Within r²SCAN+rVV10, Sc8Fe2InGa5 (I4/mmm) is found to have a unit-cell volume (32 atoms) of 574.1 Å³.
trigonal PbMnPAs (P3m1, no. 156) was studied in LDA, where its conventional cell volume equals 78.36 Å³, its number of atoms in the cell equals 4 and its volume per atom equals 19.59 Å³.
Within r²SCAN, orthorhombic TaW2MoP4 (Amm2, no. 38) is found to have a cell volume V of 236.4 Å³ and a number of atoms in the cell of 16.
hexagonal Cu3S2Se (P-6m2, no. 187) was studied in PBE, where its cell volume (12 atoms) equals 224.0 Å³ and its volume per atom equals 18.66 Å³.
Within r²SCAN, triclinic Ta4Zr (P-1, no. 2) is found to have a unit cell volume of 94.94 Å³, a number of atoms in the cell of 5 and a volume per atom of 18.99 Å³.
HfSnS3 (P21/m) was studied in r²SCAN+rVV10, where its volume of the unit cell equals 238.6 Å³, its number of atoms in the cell equals 10 and its volume per atom equals 23.86 Å³.
tetragonal PuIr2Si2 (P4/nmm, no. 129) was studied in PBEsol (remark: not the ground state), where its cell volume V equals 164.5 Å³ and its number of formula units Z equals 2.
hexagonal Zr6GeSb2 (P-62m, no. 189) was studied in PET-OMAD-S (machine-learned potential), where its unit-cell volume equals 190.9 Å³ and its number of formula units Z equals 1.
Within r²SCAN, cubic Hf3Zr3N (Fd-3m, no. 227) is found to have a unit cell volume (112 atoms) of 2153 Å³ and a volume per atom of 19.22 Å³.
tetragonal HfZr3V4Ge4 (I4mm, no. 107) was studied in SOGGA, where its unit-cell volume (24 atoms) equals 389.7 Å³.
Within MACE-MPA-0 (machine-learned potential), cubic LiAg2Cd (Fm-3m, no. 225) is found to have a unit cell volume (Z = 4) of 291.8 Å³.
Within PBE, cubic BaPtP (P213, no. 198) is found to have a unit cell volume (Z = 4) of 287.3 Å³ and a volume per atom of 23.94 Å³.
Within PET-OMat-S (machine-learned potential), tetragonal Ti2CrC2N (I4mm, no. 107) is found to have a conventional cell volume (12 atoms) of 114.7 Å³.
Within r²SCAN, tetragonal ScPt4Al (I4/mmm, no. 139) is found to have a cell volume (Z = 4) of 367.2 Å³.
rhombohedral Ga2NAs (R3m, no. 160) was studied in PET-OMAD-S (machine-learned potential), where its cell volume (hexagonal axes) equals 199.6 Å³, its number of formula units Z equals 3 and its volume per atom equals 16.63 Å³.
zinc-blende BeSe (F-43m) was studied in GFN1-xTB (tight binding), where its unit cell volume equals 136.1 Å³, its number of formula units Z equals 4 and its volume per atom equals 17.01 Å³.
Within r²SCAN, tetragonal Zr4Nb8N3 (P4/mmm, no. 123) is found to have a unit-cell volume (15 atoms) of 240.8 Å³.
Within HSE06, rhombohedral CaTl2Se2O8 (R-3m, no. 166) is found to have a unit cell volume (hexagonal axes, Z = 3) of 653.3 Å³.
Within SCAN, cubic HfZr3O (Pm-3m, no. 221) is found to have a unit-cell volume (5 atoms) of 92.19 Å³.
hexagonal MgTi4InC2 (P-6m2, no. 187) was studied in r²SCAN, where its unit cell volume (Z = 1) equals 122.1 Å³.
tetragonal CuAsO4 (I41md, no. 109) was studied in PBEsol, where its volume of the conventional unit cell (24 atoms) equals 232.5 Å³ and its volume per atom equals 9.686 Å³.
triclinic Si6CSn4Ge (P1, no. 1) was studied in PET-MAD-S 1.6 (machine-learned potential), where its unit-cell volume (Z = 1) equals 269.5 Å³.
cubic Ba3Ta4O12 (Im-3m, no. 229) was studied in r²SCAN, where its volume of the conventional unit cell (Z = 2) equals 529.3 Å³.
monoclinic CdBr3 (C2, no. 5) was studied in vdW-DF2 (remark: doubtful: it relaxed to a cell whose proportions differ from the given one's by over 8%), where its unit-cell volume equals 590.3 Å³ and its number of formula units Z equals 4.
orthorhombic PtPdAgIn (Cmm2, no. 35) was studied in BEEF-vdW, where its cell volume V (Z = 2) equals 141.9 Å³.
cubic VNi (Pm-3m, no. 221) was studied in PBEsol, where its conventional cell volume equals 23.78 Å³ and its number of atoms in the cell equals 2.
Within r²SCAN, orthorhombic InAl3As4 (Amm2, no. 38) is found to have a volume of the unit cell of 386.7 Å³ and a number of formula units Z of 2.
Within PBE, trigonal LiFeSSe (P3m1, no. 156) is found to have a cell volume V (Z = 1) of 74.68 Å³.
Within r²SCAN+rVV10, triclinic C30H26CuN4O4 (P-1, no. 2) is found to have a volume of the unit cell of 619.4 Å³, a number of formula units Z of 1 and a volume per atom of 9.530 Å³.
Within BEEF-vdW, Lu2NO (R-3m) is found to have a conventional cell volume (hexagonal axes) of 160.9 Å³ and a number of atoms in the cell of 12.
Rb2ZrClI3Br2 (Cm) was studied in r²SCAN+rVV10+SOC, where its cell volume (18 atoms) equals 666.0 Å³.
Within PBE, tetragonal FeCoMnNi (P4mm, no. 99) is found to have a volume of the conventional unit cell of 47.60 Å³ and a number of atoms in the cell of 4.